Stillinger-Weber (force field) gives Cd2HgZn3Te6 (cadmium mercury zinc telluride) (space group P3m1, no. 156) a volume of the unit cell (12 atoms) of 371.7 Å³ and a volume per atom of 30.98 Å³.